Simulation summary

DFT (r2SCAN) run on InNi4Sb (space group C2/m, no. 12) finished: In-site bond length averaged over the 12 nearest neighbours = 2.729 angstrom